First-principles data

When V4C3As (#194) is calculated with r2SCAN meta-GGA, the V 3d projected DOS at the Fermi level (states/eV per V atom) is 0.99, the C 2p projected DOS at the Fermi level (states/eV per C atom) is 0.11, the As 4s projected DOS at the Fermi level (states/eV per As atom) is 0.039 and the As 4p projected DOS at the Fermi level (states/eV per As atom) is 0.24.
We ran r2SCAN+U on the copper ruthenium oxide CuRuO3 (#204) and found that its Cu 3d projected DOS at the Fermi level (states/eV per Cu atom) is 0.038, its Ru 4d projected DOS at the Fermi level (states/eV per Ru atom) is 0.83 and its O 2p projected DOS at the Fermi level (states/eV per O atom) is 0.12.
We ran r2SCAN meta-GGA on ScRh3Sn2 (P-3m1) and found that its Sc 3d projected DOS at the Fermi level (states/eV per Sc atom) is 0.34, its Rh 4d projected DOS at the Fermi level (states/eV per Rh atom) is 0.77, its Sn 5s projected DOS at the Fermi level (states/eV per Sn atom) is 0.056 and its Sn 5p projected DOS at the Fermi level (states/eV per Sn atom) is 0.32.
We ran r2SCAN meta-GGA on intermetallic La2Au4Zn5 (#69) and found that its La 5d projected DOS at the Fermi level (states/eV per La atom) is 0.89, its La 4f projected DOS at the Fermi level (states/eV per La atom) is 0.12, its Au 5d projected DOS at the Fermi level (states/eV per Au atom) is 0.052 and its Zn 3d projected DOS at the Fermi level (states/eV per Zn atom) is 0.006.
When the yttrium rhodium phosphide YRh2P2 (#129) is calculated with r2SCAN meta-GGA, the Y 4d projected DOS at the Fermi level (states/eV per Y atom) is 0.48, the Rh 4d projected DOS at the Fermi level (states/eV per Rh atom) is 0.49 and the P 3p projected DOS at the Fermi level (states/eV per P atom) is 0.24.
We ran r2SCAN meta-GGA on intermetallic Ni2RhSn (#12) and found that its Ni 3d projected DOS at the Fermi level (states/eV per Ni atom) is 0.97, its Rh 4d projected DOS at the Fermi level (states/eV per Rh atom) is 0.69, its Sn 5s projected DOS at the Fermi level (states/eV per Sn atom) is 0.034 and its Sn 5p projected DOS at the Fermi level (states/eV per Sn atom) is 0.20.
When Ta3Nb4W4 (C2/m) is calculated with r2SCAN meta-GGA, the Ta 5d projected DOS at the Fermi level (states/eV per Ta atom) is 0.91, the Nb 4d projected DOS at the Fermi level (states/eV per Nb atom) is 0.87 and the W 5d projected DOS at the Fermi level (states/eV per W atom) is 0.58.
When intermetallic Co2Ni5Pd (#55) is calculated with r2SCAN meta-GGA, the Co 3d projected DOS at the Fermi level (states/eV per Co atom) is 1.55, the Ni 3d projected DOS at the Fermi level (states/eV per Ni atom) is 1.17 and the Pd 4d projected DOS at the Fermi level (states/eV per Pd atom) is 0.46.
We ran r2SCAN+U on the silver copper oxide Ag2CuO2 (#71) and found that its Ag 4d projected DOS at the Fermi level (states/eV per Ag atom) is 0.12, its Cu 3d projected DOS at the Fermi level (states/eV per Cu atom) is 0.037 and its O 2p projected DOS at the Fermi level (states/eV per O atom) is 0.14.
We ran r2SCAN meta-GGA on intermetallic Ba8RhPd2Ag (#10) and found that its Ba 5d projected DOS at the Fermi level (states/eV per Ba atom) is 0.32, its Rh 4d projected DOS at the Fermi level (states/eV per Rh atom) is 0.080, its Pd 4d projected DOS at the Fermi level (states/eV per Pd atom) is 0.026 and its Ag 4d projected DOS at the Fermi level (states/eV per Ag atom) is 0.007.
We ran r2SCAN meta-GGA on Ti2TaCo (P4/mmm) and found that its Ti 3d projected DOS at the Fermi level (states/eV per Ti atom) is 0.98, its Ta 5d projected DOS at the Fermi level (states/eV per Ta atom) is 0.52 and its Co 3d projected DOS at the Fermi level (states/eV per Co atom) is 0.25.
When the holmium palladium germanide HoPd2Ge2 (#139) is calculated with r2SCAN meta-GGA, the Ho 5d projected DOS at the Fermi level (states/eV per Ho atom) is 0.66, the Pd 4d projected DOS at the Fermi level (states/eV per Pd atom) is 0.35, the Ge 4s projected DOS at the Fermi level (states/eV per Ge atom) is 0.046 and the Ge 4p projected DOS at the Fermi level (states/eV per Ge atom) is 0.34.
We ran r2SCAN meta-GGA on Y4AlSe2S (P2/m) and found that its Y 4d projected DOS at the Fermi level (states/eV per Y atom) is 0.54, its Al 3p projected DOS at the Fermi level (states/eV per Al atom) is 0.31, its Se 4p projected DOS at the Fermi level (states/eV per Se atom) is 0.072 and its S 3p projected DOS at the Fermi level (states/eV per S atom) is 0.050.
When LaPd2PtSi (I4mm) is calculated with r2SCAN meta-GGA, the La 5d projected DOS at the Fermi level (states/eV per La atom) is 0.61, the La 4f projected DOS at the Fermi level (states/eV per La atom) is 0.090, the Pd 4d projected DOS at the Fermi level (states/eV per Pd atom) is 0.28, the Pt 5d projected DOS at the Fermi level (states/eV per Pt atom) is 0.24 and the Si 3p projected DOS at the Fermi level (states/eV per Si atom) is 0.55.
When the calcium gold arsenide CaAuAs (#194) is calculated with r2SCAN meta-GGA, the Ca 3d projected DOS at the Fermi level (states/eV per Ca atom) is 0.013, the Au 5d projected DOS at the Fermi level (states/eV per Au atom) is 0.012, the As 4s projected DOS at the Fermi level (states/eV per As atom) is 0.007 and the As 4p projected DOS at the Fermi level (states/eV per As atom) is 0.036.
When the silver rhodium sulfide AgRh5S8 (#216) is calculated with r2SCAN meta-GGA, the Ag 4d projected DOS at the Fermi level (states/eV per Ag atom) is 0.16, the Rh 4d projected DOS at the Fermi level (states/eV per Rh atom) is 0.44 and the S 3p projected DOS at the Fermi level (states/eV per S atom) is 0.37.